With hybrid DFT (HSE06), we obtain for a Fe-on-Zr substitution (FeZr) in a-ZrO2 (remark: this method missed its lab check; a learned potential made the glass; only 2 of 6 sites gave a value) a standard deviation of the site distribution of vertical levels for the 0 to +1 transition, referenced to the valence band top of 0.23 eV.